{"formula": "monoclinic Ni₂GaSe₂S", "sg": "Cc", "case": "temp. 300 K", "xc": "r²SCAN", "phonon thermal conductivity [W/mK]": 4.9, "phonon thermal conductivity of the isotopically pure crystal [W/mK]": 5.0, "lattice thermal conductivity of a polycrystal with 100 nm grains [W/mK]": 3.0, "phononic thermal diffusivity [mm²/s]": 2.5, "volumetric heat capacity at constant volume [MJ/(m³ K)]": 1.95, "anharmonic phonon line width in % of frequency (heat-capacity-weighted average)": 1.4}
{"formula": "B2 TiRu", "case": "temp. 600 K", "xc": "r²SCAN", "remark": "metallic, and in good metals electrons carry most of the heat; by r2SCAN, their part is 140 W/(m K) at 300 K; the lattice part leaves out scattering by electrons, so may be too high", "phonon thermal conductivity [W/mK]": 40, "phonon thermal conductivity of the isotopically pure crystal [W/mK]": 51, "lattice thermal conductivity of a polycrystal with 100 nm grains [W/mK]": 29, "phononic thermal diffusivity [mm²/s]": 14, "volumetric heat capacity at constant volume [MJ/(m³ K)]": 2.80, "anharmonic phonon line width in % of frequency (heat-capacity-weighted average)": 0.34}
{"formula": "cubic Mg₃ZnO₄", "sg": "Pm-3m", "case": "temp. 600 K", "xc": "r²SCAN", "phonon thermal conductivity [W/mK]": 10, "phonon thermal conductivity of the isotopically pure crystal [W/mK]": 10, "lattice thermal conductivity of a polycrystal with 100 nm grains [W/mK]": 6.3, "phononic thermal diffusivity [mm²/s]": 2.5, "volumetric heat capacity at constant volume [MJ/(m³ K)]": 4.10, "anharmonic phonon line width in % of frequency (heat-capacity-weighted average)": 3.7}
{"formula": "monoclinic Ti₃SnO₈", "sg": "P2", "case": "temp. 600 K", "xc": "r²SCAN", "phonon thermal conductivity [W/mK]": 4.1, "phonon thermal conductivity of the isotopically pure crystal [W/mK]": 4.1, "lattice thermal conductivity of a polycrystal with 100 nm grains [W/mK]": 3.4, "phononic thermal diffusivity [mm²/s]": 1.2, "volumetric heat capacity at constant volume [MJ/(m³ K)]": 3.57, "anharmonic phonon line width in % of frequency (heat-capacity-weighted average)": 5.0}
{"formula": "orthorhombic Cs₂LiPO₄", "sg": "Cmc2₁", "case": "temp. 300 K", "xc": "r²SCAN", "κ_lat (a axis) [W/mK]": 1.8, "κ_L,b [W/mK]": 0.65, "lattice thermal conductivity along [001] [W/mK]": 1.1}
{"formula": "monoclinic KLa₂TaO₆", "sg": "C2/m", "case": "temp. 600 K", "xc": "r²SCAN", "phonon thermal conductivity [W/mK]": 2.2, "phonon thermal conductivity of the isotopically pure crystal [W/mK]": 2.2, "lattice thermal conductivity of a polycrystal with 100 nm grains [W/mK]": 1.8, "phononic thermal diffusivity [mm²/s]": 0.88, "volumetric heat capacity at constant volume [MJ/(m³ K)]": 2.47, "anharmonic phonon line width in % of frequency (heat-capacity-weighted average)": 5.2}
{"formula": "CeN", "sg": "Fm-3m", "case": "at 300 K", "xc": "r²SCAN", "phonon thermal conductivity [W/mK]": 18, "phonon thermal conductivity of the isotopically pure crystal [W/mK]": 18, "lattice thermal conductivity of a polycrystal with 100 nm grains [W/mK]": 11, "phononic thermal diffusivity [mm²/s]": 7.8, "volumetric heat capacity at constant volume [MJ/(m³ K)]": 2.30, "anharmonic phonon line width in % of frequency (heat-capacity-weighted average)": 1.4}
{"formula": "trigonal LaCrSeO₆", "sg": "P-31c", "case": "temp. 300 K", "xc": "r²SCAN+U", "phonon thermal conductivity [W/mK]": 7.1, "phonon thermal conductivity of the isotopically pure crystal [W/mK]": 7.1, "lattice thermal conductivity of a polycrystal with 100 nm grains [W/mK]": 5.4, "phononic thermal diffusivity [mm²/s]": 2.9, "volumetric heat capacity at constant volume [MJ/(m³ K)]": 2.41, "anharmonic phonon line width in % of frequency (heat-capacity-weighted average)": 1.1}
{"formula": "monoclinic SnTeSe₄", "sg": "C2/m", "case": "temp. 300 K", "xc": "r²SCAN+rVV10", "phonon thermal conductivity [W/mK]": 3.8, "phonon thermal conductivity of the isotopically pure crystal [W/mK]": 3.9, "lattice thermal conductivity of a polycrystal with 100 nm grains [W/mK]": 2.6, "phononic thermal diffusivity [mm²/s]": 2.6, "volumetric heat capacity at constant volume [MJ/(m³ K)]": 1.48, "anharmonic phonon line width in % of frequency (heat-capacity-weighted average)": 2.9}
{"formula": "Ba2WO5", "sg": "Pnma", "case": "at 300 K", "xc": "r²SCAN", "κ_lat (a axis) [W/mK]": 1.2, "κ_L,b [W/mK]": 2.3, "lattice thermal conductivity along [001] [W/mK]": 1.0}
{"formula": "Y3ONSe2", "sg": "C2/m", "case": "at 600 K", "xc": "r²SCAN", "κ_lat (a axis) [W/mK]": 1.8, "κ_L,b [W/mK]": 3.1, "lattice thermal conductivity along [001] [W/mK]": 1.8}
{"formula": "LiBa2AlS4", "sg": "P21/m", "case": "at 300 K", "xc": "r²SCAN+rVV10", "κ_lat (a axis) [W/mK]": 1.2, "κ_L,b [W/mK]": 1.4, "lattice thermal conductivity along [001] [W/mK]": 1.5}